At the DFT-PBEsol level, LiTl3Ga3Bi [P4mm] shows a volume of the unit cell (Z = 1) of 187.9 Å³.

At the DFT-r2SCAN level, ordered Na<sub>0.8</sub>Li<sub>0.2</sub>I [Immm, orthorhombic] shows a volume of the unit cell (20 atoms) of 649.4 Å³.

According to DFT-PBEsol, In3B2AsSb4 [R3m] has a volume of the unit cell (hexagonal axes, 30 atoms) of 786.1 Å³.

According to PET-OMat-S (machine-learned potential), Mn<sub>6</sub>Co<sub>5</sub>Ge [Cmmm, orthorhombic] has a volume of the unit cell (Z = 2) of 292.0 Å³ and a volume per atom of 12.17 Å³.

At the r²SCAN+rVV10 level, In<sub>2</sub>SnTe [Cmcm, orthorhombic] shows a volume of the unit cell (16 atoms) of 460.2 Å³.

At the PET-OMat-S (machine-learned potential) level, HfTiTa<sub>4</sub> [F-43m, cubic] shows a volume of the unit cell of 467.2 Å³ and a number of formula units Z of 4.

At the DFT (LDA) level, TaNbGa<sub>2</sub> [Pm, monoclinic] shows a volume of the unit cell of 63.08 Å³, a number of formula units Z of 1 and a volume per atom of 15.77 Å³.

According to DFT-PBEsol, Sn3C3Si2 [P3m1] has a volume of the unit cell (8 atoms) of 132.1 Å³.

At the DFT-PBEsol level, WIr<sub>5</sub> [Cmmm, orthorhombic] shows a volume of the unit cell of 171.7 Å³ and a number of formula units Z of 2.

At the PBEsol+D3(BJ) level, simple cubic Bi shows a volume of the unit cell of 32.06 Å³ and a number of atoms in the cell of 1.

According to DFT-PBE, hcp Pd has a volume of the unit cell of 30.89 Å³, a number of atoms in the cell of 2 and a volume per atom of 15.45 Å³.

At the TM level, CuAuInSn<sub>2</sub> [P3m1, trigonal] shows a volume of the unit cell of 108.7 Å³, a number of atoms in the cell of 5 and a volume per atom of 21.73 Å³.